Task: estimate the PBEsol result for BaSrAuGa intermetallic (space group R3m) (in the BaSrIrGa lattice) (remark: doubtful).
Answer: free-carrier plasma energy in the c direction 1.979 eV and bulk resistivity × MFP, c direction 34.27 10⁻¹⁶ Ω m²